{"formula": "MgZnTeSe", "sg": "R3m", "xc": "r2SCAN+rVV10", "ρ [g/cc]": 4.50, "energy above the convex hull of competing phases [meV atom⁻¹]": 38, "cohesive energy [eV/atom]": 3.14}
{"formula": "Zr2PtAu", "sg": "P4/mmm", "xc": "DFT (PBEsol)", "ρ [g/cc]": 13.03, "mean nearest-neighbour distance [Å]": 2.925, "unit-cell parameter a [Å]": 4.290, "c lattice constant [Å]": 3.977, "average nearest-neighbor distance at the 12-coordinate Pt site [Å]": 2.961}